tetragonal InGaAs<sub>2</sub> (100) [zincblende (110)] with a cubic GaSb (110) overlayer, coincidence cell 3; r2SCAN+rVV10; work of separation: 0.84 J/m²; shortest distance across: 2.44 Å; interface dipole: -0.16 eV
tetragonal BaTiO<sub>3</sub> (100) with a cubic RbF (100) overlayer, coincidence cell 2; r2SCAN+rVV10; work of separation: 0.628 J/m²; shortest distance across: 1.90 Å; interface dipole: -2.01 eV
tetragonal BaTiO<sub>3</sub> (100) with a PbFCl-type LaSF (001) overlayer; r2SCAN+rVV10; work of separation: 1.05 J/m²; shortest distance across: 2.53 Å; interface dipole: -0.161 eV
cubic SrTiO<sub>3</sub> (100) with a cubic SrSe (100) overlayer; r2SCAN+rVV10; work of separation: 0.630 J/m²; shortest distance across: 2.58 Å; interface dipole: -0.117 eV
Sr(001) on C(0001) (graphite structure); r2SCAN+rVV10 (remark: this method failed its lab check); work of separation: 0.77 J/m²; work of adhesion (at most twice the metal's surface energy): 0.77 J/m²; contact angle: 34 degrees
trigonal Se (10-10) with a rhombohedral Ga<sub>2</sub>O<sub>3</sub> (0001) overlayer; r2SCAN+rVV10; work of separation: 0.542 J/m²; shortest distance across: 2.65 Å; interface dipole: 1.13 eV
cubic LuMg (100) with a rhombohedral PdCoO<sub>2</sub> (01-12) overlayer; r2SCAN+rVV10; work of separation: 3.93 J/m²; shortest distance across: 1.99 Å; contact potential: 1.79 eV
pyrochlore Gd<sub>2</sub>Ti<sub>2</sub>O<sub>7</sub> (100) with a cubic C (100) overlayer; r2SCAN+rVV10; work of separation: 1.21 J/m²; shortest distance across: 1.37 Å; interface dipole: 0.50 eV
monoclinic LaTaO<sub>4</sub> (001) with a monoclinic PbTi<sub>3</sub>O<sub>7</sub> (100) overlayer; r2SCAN+rVV10; work of separation: 1.14 J/m²; shortest distance across: 1.85 Å; interface dipole: 0.0753 eV
rhombohedral CdCN<sub>2</sub> (11-20) with an orthorhombic SrHfO<sub>3</sub> (001) overlayer; r2SCAN+rVV10; work of separation: 1.20 J/m²; shortest distance across: 2.07 Å; interface dipole: 0.664 eV
Cu3Au(111) on TeO2(101) (paratellurite structure); r2SCAN+rVV10 (remark: this method failed a lab check: a work of adhesion's change between two substrates); work of separation: 0.76 J/m²; work of adhesion (at most twice the metal's surface energy): 0.76 J/m²; contact angle: 122 degrees
trigonal BaMg<sub>2</sub>As<sub>2</sub> (0001) with an orthorhombic LaInO<sub>3</sub> (110) overlayer; r2SCAN+rVV10; work of separation: 1.42 J/m²; shortest distance across: 1.92 Å; interface dipole: 0.341 eV